DFT results

With r²SCAN+D3(BJ), we obtain for a free-standing 2D crystal of monoclinic ZrPtSe4 [C2/m, no. 12] (1 monolayer) a cleavage energy E_cl of 0.3 J/m2.

With HSE06+D3, we obtain for a free-standing 2D crystal of rhombohedral strontium iodide [R-3m, no. 166] (N = 2 layers) a cleavage energy E_cl of 0.1 J/m2.